Simulation summary

| formula | space group | theory | plasma frequency [eV] | rms Fermi velocity [×10⁵ m/s] | resistivity times mean free path [×10⁻¹⁶ Ω m²] | lowest plasma frequency [eV] | highest plasma frequency [eV] | resistivity times mean free path along best axis [×10⁻¹⁶ Ω m²] |
|---|---|---|---|---|---|---|---|---|
| Ti6AlSn | P-6m2 | r2SCAN | 2.42 | 2.41 | 22.1 | 2.08 | 2.98 | 14.4 |
| LuGe2 | Cmcm | r2SCAN | 5.72 | 8.15 | 13.3 | 3.91 | 6.92 | 9.57 |
| BaCu2 | P6/mmm | r2SCAN | 4.12 | 6.26 | 19.2 | 3.61 | 4.35 | 18.1 |
| Nb2NiSn | P4/mmm | r2SCAN | 4.61 | 3.85 | 9.94 | 3.39 | 5.12 | 8.06 |